Computed values

SrCaP2 (P-62m, no. 189) was studied in r2SCAN+rVV10 (remark: without LO-TO splitting), where its highest optical phonon frequency at Γ equals 424 cm⁻¹.

Ti2PdAg (Fm-3m, no. 225) (constrained to the Sc2PdAg lattice) was studied in MACE-MPA-0 (machine-learned potential) (remark: without LO-TO splitting), where its highest optical phonon frequency at Γ equals 152 cm⁻¹.

Within MACE-MPA-0 (machine-learned potential), Ni2PtPd (P4/mmm, no. 123) (remark: without LO-TO splitting) is found to have a highest optical phonon frequency at Γ of 222 cm⁻¹.

Within r²SCAN, aluminum titanate (Pnma, no. 62) (remark: without LO-TO splitting) is found to have a highest optical phonon frequency at Γ of 977 cm⁻¹.

LaMo2Si2C (P4/mmm, no. 123) was studied in HSE06 (remark: without LO-TO splitting), where its highest optical phonon frequency at Γ equals 523 cm⁻¹.

Al4Sb3As (R-3m) was studied in r²SCAN (remark: without LO-TO splitting), where its highest optical phonon frequency at Γ equals 282 cm⁻¹.

Sr2GaP2O8F2 (P21/c, no. 14) was studied in PET-OMAD-S+D3(BJ) (machine-learned potential) (remark: without LO-TO splitting), where its highest optical phonon frequency at Γ equals 1048 cm⁻¹.

MoWGe4 (Cmmm, no. 65) (P = 3 GPa) was studied in HSE06 (remark: without LO-TO splitting), where its highest optical phonon frequency at Γ equals 286 cm⁻¹.